Sr3Mg2Bi4 (C2/m) / r2SCAN+rVV10 / permittivity at 633 nm (ε1) 8.0 / permittivity at 633 nm (ε2) 7.3
ZrRhSi (#189) / DFT (r2SCAN) / permittivity at 633 nm (ε1) 7.7 / permittivity at 633 nm (ε2) 22
MnFeSi (#156) / DFT (r2SCAN) / permittivity at 633 nm (ε1) 14 / permittivity at 633 nm (ε2) 22
HfAuB (Cmcm) / DFT (r2SCAN) / permittivity at 633 nm (ε1) 6.1 / permittivity at 633 nm (ε2) 20
Sr3Mg2Zn4 (#12) / DFT (r2SCAN) / permittivity at 633 nm (ε1) -12 / permittivity at 633 nm (ε2) 13
Ba2AgAu3Zn4 (#115) / DFT (r2SCAN) / permittivity at 633 nm (ε1) -11 / permittivity at 633 nm (ε2) 15
NbRuSn (#189) / DFT (r2SCAN) / permittivity at 633 nm (ε1) 18 / permittivity at 633 nm (ε2) 30
Sc3PdGa5 (#189) / DFT (r2SCAN) / permittivity at 633 nm (ε1) 9.1 / permittivity at 633 nm (ε2) 30
SrCa2Pd2Pt7 (#166) / DFT (r2SCAN) / permittivity at 633 nm (ε1) -9.7 / permittivity at 633 nm (ε2) 25
TaPd4In (#12) / DFT (r2SCAN) / permittivity at 633 nm (ε1) 1.9 / permittivity at 633 nm (ε2) 22
ZrVAl6 (#123) / DFT (r2SCAN) / permittivity at 633 nm (ε1) 17 / permittivity at 633 nm (ε2) 21
Mg3MoPd12 (#123) / DFT (r2SCAN) / permittivity at 633 nm (ε1) -8.5 / permittivity at 633 nm (ε2) 21